Calculated properties

We ran CHGNet 0.3.0 (machine-learned potential) on Bi1 La1 O6 Sc1 Ti1 [R3] and found that its unit cell volume (hexagonal axes) is 404.3 Å³, its number of atoms in the cell is 30 and its volume per atom is 13.48 Å³.